Q: What does r2SCAN give for ErAsSe (Pnma)?
A: The g(EF) is 0.008 per eV per atom.

Q: What does r2SCAN give for a crystalline NbTiC2/HfO2 stack, with 7 O/nm² at the interface (remark: a learned potential made the glass)?
A: The metal work function after separation from the dielectric is 5.301 eV.

Task: estimate the r2SCAN result for MgNiCu2 (I4/mmm).
Answer: Ni 3d contribution to N(EF) in states per eV per Ni atom 0.60 and Cu 3d contribution to N(EF) in states per eV per Cu atom 0.095

Task: estimate the r2SCAN result for YBi2RuO8 (Cmmm).
Answer: magnitude of the spin contribution to the ruthenium magnetic moment in the presence of SOC 1.39 μ_B

Q: What does r2SCAN give for Ca2Au3Ga (Fmmm)?
A: The Ca 3d contribution to N(EF) in states per eV per Ca atom is 0.35, the Au 5d contribution to N(EF) in states per eV per Au atom is 0.074, the Ga 4s contribution to N(EF) in states per eV per Ga atom is 0.054 and the Ga 4p contribution to N(EF) in states per eV per Ga atom is 0.99.

Q: What does r2SCAN + spin-orbit coupling give for electrons in the conduction band of weberite-type La3TaO7 (Cmcm)?
A: The thermoelectric power at 900 K and a carrier density of 1e+18 cm⁻³ is -740 μV K⁻¹, the thermoelectric power at 900 K and a carrier density of 1e+19 cm⁻³ is -541 μV K⁻¹, the thermoelectric power at 900 K and a carrier density of 1e+20 cm⁻³ is -343 μV K⁻¹ and the thermoelectric power at 900 K and a carrier density of 1e+21 cm⁻³ is -147 μV K⁻¹.

Task: estimate the r2SCAN result for YbAu2In (Fm-3m).
Answer: g(EF) 0.69 per eV per atom

Q: What does a dielectric-dependent hybrid + spin-orbit coupling give for the SrTi0.5Hf0.5O3/PbTiO3 interface, strained to Sr0.5Pb0.5TiO3 (001) (remark: this method failed a lab check: barrier for electrons)?
A: The conduction band step from SrTi0.5Hf0.5O3 to PbTiO3 is -1.001 eV.